Simulation summary

| Compound | Symmetry | Theory | Hole conductivity effective mass (HSE06 bands) [m₀] |
|---|---|---|---|
| TlTmS2 | R-3m | a thermal average over PBEsol's bands (fitted to HSE06's) | 0.339 |